Computed values

HfCu4Zn (F-43m) by r2SCAN meta-GGA -> energy above the ground-state hull 0.0 meV/atom, energy of cohesion 4.07 eV atom⁻¹, density of states at the Fermi level 0.15 per eV per atom, Sommerfeld parameter γ from the bare DOS at E_F 2.10 mJ/(mol K²), volumetric mass density 10.31 g/cm^3, ΔE_f with SOC -0.169 eV atom⁻¹
PdPt2Bi (Imma) by r2SCAN meta-GGA -> energy above the ground-state hull 99 meV/atom, energy of cohesion 4.51 eV atom⁻¹, density of states at the Fermi level 0.61 per eV per atom, Sommerfeld parameter γ from the bare DOS at E_F 5.76 mJ/(mol K²), volumetric mass density 16.36 g/cm^3, ΔE_f with SOC 0.022 eV atom⁻¹
YbSe4Cl6 (P-1) by r2SCAN+rVV10 -> energy above the ground-state hull 96 meV/atom, energy of cohesion 2.86 eV atom⁻¹, density of states at the Fermi level 0.46 per eV per atom, Sommerfeld parameter γ from the bare DOS at E_F 12.0 mJ/(mol K²), volumetric mass density 3.79 g/cm^3, ΔE_f with SOC -0.970 eV atom⁻¹
NaHg2O2I (P6222) by r2SCAN meta-GGA -> C_V at 50 K 63.6 J/(mol K), C_V at 100 K 94.2 J/(mol K), C_V at 200 K 120.6 J/(mol K), C_V at 298 K 133.2 J/(mol K), C_V at 600 K 144.6 J/(mol K), C_V at 1000 K 147.6 J/(mol K)
marshite (copper(I) iodide) (CuI), at 2 gigapascals by PET-OMAD-S (machine-learned potential) -> α_V/3 (300 K) 7.908 ×10⁻⁶ K⁻¹, Grüneisen constant γ at room temperature 0.880, constant-pressure heat capacity at room temperature 48.64 J/(mol K), entropy at 298.15 K 87.84 J/(mol K); vs measured: CuI (F-43m) at ambient pressure: linear thermal expansion coefficient = 19.2 10⁻⁶/K, standard entropy = 96.7 J/(mol K) (298 K); CuI (sphalerite, F-43m) at ambient pressure: heat capacity = 52.6 J/(mol K)
MgZnNiF6 (P-31c) by r2SCAN+U -> C_V at 50 K 22.5 J/(mol K), C_V at 100 K 77.4 J/(mol K), C_V at 200 K 154.8 J/(mol K), C_V at 298 K 187.2 J/(mol K), C_V at 600 K 214.2 J/(mol K), C_V at 1000 K 220.5 J/(mol K)
ScAlTiO5 (Pnma) by r2SCAN, harmonic -> ratio of the frequencies just above and just below the lowest phonon gap in r2SCAN (1 for a gapless spectrum) 1, E_ZPE (r2SCAN) 77.6 meV/atom, vibrational entropy S_vib at 298 K (r2SCAN) 118.4 J/(mol K)
anti-Th3P4-type Yb4As3 by r2SCAN meta-GGA -> energy above the ground-state hull 0.0 meV/atom, energy of cohesion 3.89 eV atom⁻¹, density of states at the Fermi level 2.10 per eV per atom, Sommerfeld parameter γ from the bare DOS at E_F 34.72 mJ/(mol K²), volumetric mass density 9.08 g/cm^3, ΔE_f with SOC -1.521 eV atom⁻¹; vs measured: density = 8.977 g/cm³ (anti-Th3P4 type, powder, X-ray density, Guinier X-ray diffraction); Yb4As3 (trigonal charge-ordered, R3c): Sommerfeld coefficient = 200.2 mJ/(mol K²) (low temperature, approximate value)
PtAu3, film with its surfaces parallel to the (11-20) planes, ~7 Å thick ({110} of the parent cubic lattice), outermost Au replaced by Pd by PBEsol+DMFT -> γ_el 9.100 mJ/(mol K²)
CaLaAu2Zn2 (P-3m1) by r2SCAN meta-GGA -> energy above the ground-state hull 18 meV/atom, energy of cohesion 3.31 eV atom⁻¹, density of states at the Fermi level 0.61 per eV per atom, Sommerfeld parameter γ from the bare DOS at E_F 8.64 mJ/(mol K²), volumetric mass density 8.60 g/cm^3, ΔE_f with SOC -0.695 eV atom⁻¹
Rb4Ag3F10 (I4/mmm) by r2SCAN meta-GGA -> energy above the ground-state hull 2 meV/atom, energy of cohesion 3.36 eV atom⁻¹, density of states at the Fermi level 0.24 per eV per atom, Sommerfeld parameter γ from the bare DOS at E_F 9.7 mJ/(mol K²), volumetric mass density 4.80 g/cm^3
Ce2RhIr3Si4 (P-4m2) by r2SCAN meta-GGA -> energy above the ground-state hull 0.0 meV/atom, energy of cohesion 6.47 eV atom⁻¹, density of states at the Fermi level 0.67 per eV per atom, Sommerfeld parameter γ from the bare DOS at E_F 15.8 mJ/(mol K²), volumetric mass density 10.45 g/cm^3, ΔE_f with SOC -1.127 eV atom⁻¹
Ca2Ni16Zn (R3m) by r2SCAN meta-GGA -> energy above the ground-state hull 11 meV/atom, energy of cohesion 4.28 eV atom⁻¹, density of states at the Fermi level 0.96 per eV per atom, Sommerfeld parameter γ from the bare DOS at E_F 42.9 mJ/(mol K²), volumetric mass density 7.61 g/cm^3
Zr3Fe2Rh (P4/mmm) by PBEsol+DMFT -> γ_el 23.958 mJ/(mol K²)
amorphous Zr-Y-O (cation ratio Zr:Y = 77:23) by r2SCAN+rVV10 (remark: a learned potential made the glass) -> phonon entropy at room temperature 2.33 k_B per atom, zero-point energy 66.2 meV/atom
Hf2NbSe3Te3 (P3m1) by PBEsol+DMFT -> γ_el 12.096 mJ/(mol K²)